Simulation summary

tetragonal Mn₂Sr₂OTe₂F₂ in I4/mmm was studied in r²SCAN, where its unit cell volume (18 atoms) equals 363.6 Å³ and its volume per atom equals 20.20 Å³.
Within r²SCAN, orthorhombic Pt₂LaLiO₆ in Pmn2₁ is found to have a unit cell volume (Z = 2) of 233.2 Å³.
orthorhombic TcNbTi₁₀Pb₁₂O₃₆ in Fmm2 was studied in r²SCAN, where its unit cell volume equals 3218 Å³ and its number of atoms in the cell equals 240.
cubic Rb₃TeF in Pm3̄m was studied in HSE06, where its unit cell volume (Z = 1) equals 171.6 Å³ and its volume per atom equals 34.33 Å³.
GaAlP2 in P3m1 was studied in PET-MAD-S 1.6 (machine-learned potential), where its unit cell volume equals 326.8 Å³ and its number of formula units Z equals 4.
Within r2SCAN+U, monoclinic SrCoTe₂O₆ in P2₁/c is found to have a unit cell volume of 293.8 Å³ and a number of atoms in the cell of 20.
Within HSE06, monoclinic In₂Te₂Se in Cc is found to have a unit cell volume of 710.0 Å³, a number of atoms in the cell of 20 and a volume per atom of 35.50 Å³.
Within HSE06, tetragonal InZrSc₂ in P4/mmm is found to have a unit cell volume (4 atoms) of 92.72 Å³.
Within r²SCAN, La4NiPt3 in Pmm2 is found to have a unit cell volume of 198.0 Å³ and a number of atoms in the cell of 8.
Within r2SCAN+rVV10, orthorhombic FeY₂C in Immm is found to have a unit cell volume of 169.0 Å³ and a number of formula units Z of 2.
Within r2SCAN+rVV10, rhombohedral actinium nitride in R3m is found to have a unit cell volume (hexagonal axes) of 126.4 Å³ and a number of atoms in the cell of 6.
monoclinic Ni₅La₁₂Ca₃N₁₅ in P2 was studied in r²SCAN, where its unit cell volume equals 605.1 Å³ and its number of formula units Z equals 1.